Computed values

RhInSb (space group Aem2) / r2SCAN+rVV10 / unit-cell volume (Z = 8) 487.2 Å³
YFeCo3B (space group P6/mmm) / r²SCAN / unit-cell volume 151.0 Å³ / number of formula units Z 2 / volume per atom 12.58 Å³
Ti3Ir4In (space group P4/mmm) / r²SCAN / unit-cell volume (8 atoms) 122.5 Å³
rock-salt NaI / MS2 / unit-cell volume (8 atoms) 268.7 Å³
ordered CdS0.75Se0.25 (space group P3m1) / Stillinger-Weber (force field) / unit-cell volume 204.2 Å³ / number of atoms in the cell 8 / volume per atom 25.52 Å³
NbBiO5 (space group P4/n) / PBEsol / unit-cell volume (14 atoms) 192.7 Å³
NbIr2Zn (space group I4/mmm) / r²SCAN / unit-cell volume (8 atoms) 118.8 Å³ / volume per atom 14.85 Å³
AgNiSn (space group P4/nmm) / MACE-MPA-0 (machine-learned potential) / unit-cell volume 108.2 Å³ / number of atoms in the cell 6
T′-phase La2CuO4 / vdW-DF2 / unit-cell volume (14 atoms) 219.8 Å³
Fe3PtNi2 (space group P4/mmm) / SevenNet-0 (machine-learned potential) / unit-cell volume (6 atoms) 73.39 Å³
InGa2AlP4 (space group Pmm2) / r²SCAN / unit-cell volume 172.9 Å³ / number of formula units Z 1
Cs3CaIn2Br9 (space group P-3m1) / r2SCAN+rVV10 / unit-cell volume (15 atoms) 541.8 Å³
SnGeSi6O16 (space group C2/m) / LDA / unit-cell volume (48 atoms) 403.3 Å³ / volume per atom 8.403 Å³
Pb3WO6 (space group Fm-3m) / LDA / unit-cell volume (Z = 4) 610.9 Å³
RuRh4Al5 (space group P4/m) / r²SCAN / unit-cell volume 131.8 Å³ / number of atoms in the cell 10
WMoO6 (space group P4/mmm) / optB88-vdW / unit-cell volume 110.8 Å³ / number of formula units Z 1